{"compound": "L12 TiPt3", "space_group": "Pm-3m", "method": "PBEsol with spin–orbit coupling", "intrinsic resistivity at 300 K [μΩ-cm]": 20.0}
{"compound": "orthorhombic TaPt₂", "space_group": "Cmcm", "method": "DFT (r2SCAN)", "intrinsic resistivity at 300 K [μΩ-cm]": 22.8}